- BaZrO3 (Imma), holes: r²SCAN with spin–orbit coupling highest power factor over relaxation time (300 K) 35 ×10¹⁰ W/(m K² s), highest power factor over relaxation time (600 K) 65 ×10¹⁰ W/(m K² s), highest power factor over relaxation time (900 K) 82 ×10¹⁰ W/(m K² s)
- Ag2MnO2(PO4) (C2/m): r²SCAN+U states at the Fermi level 0.19 per eV per atom
- Y2SiBr2 (R-3m): r²SCAN+rVV10 shifted to the HSE06 gap theoretical onset above band gap 0.46 eV, onset of direct absorption at 10 per μm 0.89 eV, efficiency of an ideal solar cell 0.5 μm thick by direct absorption 8.0 %
- orthorhombic carnegieite NaAlSiO4, Al on the Si site, crystallographic site 4a located at 0.22, 0.05, 0.37: r²SCAN with HSE06 band edges transition level above valence band (0/-1) 1.78 eV, transition level below conduction band (0/-1) 4.74 eV
- NiSi3P4(102)/ZnPdF6(01-12) heterostructure: r²SCAN+rVV10 with HSE06 band edges valence offset (film less substrate) 3.06 eV, conduction offset (film less substrate) 0.07 eV
- ScHfAu2 (Fm-3m): DFT-r2SCAN density of states within about 0.2 eV of the Fermi level 0.859 states/eV per atom, mean Fermi velocity 4.430 10⁵ m/s, Drude plasma energy (mean over directions) 5.303 eV, resistivity times mean free path, ρλ (mean over directions) 9.008 10⁻¹⁶ Ω m²
- MnAl8B18 (R-3m), double counting: fixed, bands: r2scan, kelvin: 600: r²SCAN+DMFT at 600 K with a fixed double counting, paramagnetic paramagnet's gap by DMFT 0.0 eV, lasting local moment by DMFT 1.68 μB, instantaneous local moment by DMFT 2.36 μB
- Mg2Cd3STe4 (Imm2): LC-ωPBE theoretical band gap 6.35 eV
- Ca2Al2Hf2O9 (Pbcn), Ca-site La, at the allowed chemical potentials that minimize its formation energy: r²SCAN with HSE06 band edges (remark: further charges may be stable) formation energy with Fermi level at valence band top (charge +1) -4.31 eV
- K3LuSb2 (Ibam), for T = 300 K: r²SCAN+rVV10 cubic forces at classical thermal displacements percent of harmonic 23, four phonon percent of heat carrying phonons scattering 11, tunnelling percent of conductivity 15
- LaCu2Zn10 (Fmmm): DFT-r2SCAN unscreened plasma energy of free electrons 5.03 eV, least unscreened plasma energy over polarisations 4.40 eV, lowest plasmon 12.37 eV, plasmonic quality −ε1/ε2 at 633 nm 0.37, sunlight absorbed by an opaque piece 29 %, daylight through a 10 nm film 15 %
- rock-salt HfN (Fm-3m), for T = 300 K: DFT-r2SCAN cubic forces at classical thermal displacements percent of harmonic 14, four phonon percent of heat carrying phonons scattering 40, tunnelling percent of conductivity 0.00
- KInBr4 (Pnna), interstitial H, in the growth that favours it most: r²SCAN+rVV10 with HSE06 band edges formation energy with Fermi level in mid gap 1.49 eV
- C5H5AgN2O4 (C2/c): DFT-HSE06 theoretical band gap 3.99 eV
- CsCl-type KH (Pm-3m), -2.4% biaxial strain in the (001) plane: r²SCAN+D4 energy relative to the unstrained cell 3.948 meV/atom, mean in-plane stress, positive in tension -1.480 GPa
- Sr3Bi2V3O14 (P-1): DFT-r2SCAN elastic constant (C11) 140 GPa, elastic constant (C12) 25.2 GPa, elastic constant (C13) 64.0 GPa, elastic constant (C22) 81.5 GPa, elastic constant (C23) 36.5 GPa, elastic constant (C33) 133 GPa
- PdCu3Au4 (P4/mmm): DFT-r2SCAN formation energy -0.08 eV/atom
- GaN, Ga-site Li adjacent to Ga-site Li: DFT-HSE06 (remark: Li_Ga–Li_Ga(-4) may not be converged; shallow levels aren't counted) lowest stable charge -4 e
- BaWO4-II: r²SCAN (on a learned potential's structures, which DFT didn't relax again where its forces were small, with any size correction from that potential's own relaxations) (remark: here with no correction for the supercell's size) migration barrier for interstitial Cu along the easiest path 0.67 eV
- Fe2AlSi (Fm-3m): DFT-r2SCAN magnetic moment 0.09 μB/atom
- Cu2CdSiSe4 (Pmn21), interstitial Mg: r²SCAN, against HSE06's band edges defect's donor level, below the conduction-band bottom 0.01 eV, defect's deepest level, from the nearer band edge 0.16 eV
- TaAlSi (Cmcm): DFT-r2SCAN volume 15.2 Å³/atom
- La2Ni4GeAs3 (P-4m2): DFT-r2SCAN mean Bader basin volume (La) 20.3 Å³, mean Bader basin volume (Ni) 13.4 Å³, mean Bader basin volume (Ge) 16.9 Å³, mean Bader basin volume (As) 19.5 Å³
- (100) Sr2TeH2 surface (I4/mmm), 8.2 Å thin film: DFT-PBEsol surface energy 0.86 J/m2